DFT results

1. SnWO4 in Pnna, (121) surface: DFT-r2SCAN surface energy γ 0.4 J m-2
2. (110) Gd3AlO surface in Pm-3m, cubic: DFT-r2SCAN surface energy γ 1.2 J m-2
3. BeSnAsP in Cc, (22-1) surface: DFT-r2SCAN (remark: may be polar) surface energy γ 1.0 J m-2
4. (001) YRh4Ge2 surface in P42/mnm, tetragonal, 7.7 Å film: DFT-r2SCAN surface energy γ 2.0 J m-2
5. (100) Ru5PdGa6 surface in Immm, orthorhombic: DFT-r2SCAN surface energy γ 1.8 J m-2
6. (110) wurtz-stannite Li2CdSnS4 surface: r2SCAN+rVV10 surface energy γ 0.4 J m-2
7. (013) Mn2ZnAl3 surface in Pmma, orthorhombic: DFT-r2SCAN surface energy γ 1.2 J m-2
8. (010) CrTa17N9 surface in P1, triclinic: DFT-r2SCAN surface energy γ 3.1 J m-2
9. (120) wurtzite-derived ZnSiN2 surface: DFT-r2SCAN surface energy γ 2.2 J m-2
10. (100) ScIr3B surface in Pm-3m, cubic: DFT-r2SCAN surface energy γ 2.2 J m-2
11. (100) CaMg3Cd12Te16 surface in I-43m, cubic: DFT-r2SCAN surface energy γ 0.5 J m-2
12. (10-11) ZnSc3N2 surface in P63/mmc, hexagonal: DFT-r2SCAN surface energy γ 1.4 J m-2
13. thortveitite (Sc2Si2O7), (20-1)-oriented surface: DFT-r2SCAN surface energy γ 1.2 J m-2
14. CaPd2P2 in I4/mmm, (101) surface, ending in half a plane of Ca over Pd: DFT-r2SCAN surface energy γ 1.0 J m-2
15. (100) L21 Fe2VSi surface, terminated by half a plane of Fe, with VSi beneath: DFT-r2SCAN surface energy γ 3.1 J m-2
16. Mo3Mn3B8 in Pmm2, (112) surface: DFT-r2SCAN surface energy γ 2.0 J m-2
17. (010) orthorhombic Cu2GeSe3 surface in Imm2, orthorhombic, 5.8 Å film: DFT (LDA) (remark: doubtful: it includes the strain energy of another functional's geometry) surface energy γ 0.5 J m-2
18. (110) Sc3RhC4 surface in C2/m, monoclinic, C-terminated, with Sc, C and Rh beneath: DFT-r2SCAN surface energy γ 1.6 J m-2
19. (110) Mg2HgZnS4 surface in I-42m, tetragonal: DFT-r2SCAN surface energy γ 0.5 J m-2
20. (110) Sr21Nd6O26 surface in I4/mmm, tetragonal: DFT-r2SCAN surface energy γ 0.5 J m-2
21. (116) SrSc2F8 surface in I-42m, tetragonal: DFT-r2SCAN surface energy γ 0.6 J m-2
22. (001) DyAsTe surface in Pnma, orthorhombic, Dy-terminated, with Te beneath: DFT-r2SCAN surface energy γ 0.9 J m-2
23. Y2Al3Si2 in C2/m, (001) surface, 19.3 Å film: MACE-MPA-0 (machine-learned potential) surface energy γ 1.3 J m-2
24. NbIrIn in P-62m, (10-10) surface, 6.7 Å film: DFT (LDA) (remark: doubtful: it includes the strain energy of another functional's geometry) surface energy γ 2.5 J m-2
25. BeHgGe2As4 in I-4, (100) surface: DFT-r2SCAN surface energy γ 0.5 J m-2
26. (0001) GaSbTe surface in R-3m, rhombohedral: r2SCAN+rVV10 surface energy γ 0.1 J m-2
27. (10-10) Zr8NO2 surface in P-3m1, trigonal, 17.5 Å film: r2SCAN+D3(BJ) surface energy γ 1.8 J m-2
28. (105) Ba7TiW8O32 surface in I-4, tetragonal: DFT-r2SCAN (remark: perhaps lowered by a distortion) surface energy γ 0.5 J m-2
29. (010) Ca3Ni2Ge3 surface in Cmcm, orthorhombic, no spin: DFT-r2SCAN surface energy γ 0.6 J m-2
30. (101) Cu2SiTe3 surface in Cc, monoclinic: r2SCAN+rVV10 (remark: may be polar) surface energy γ 0.5 J m-2
31. (100) NbMn4P2 surface in P42/mnm, tetragonal, 10.0 Å film: MACE-MPA-0 (machine-learned potential) surface energy γ 2.0 J m-2
32. (001) Pt5NiCu6 surface in Immm, orthorhombic, 11.4 Å film: DFT-r2SCAN (remark: doubtful: it includes the strain energy of another functional's geometry) surface energy γ 1.8 J m-2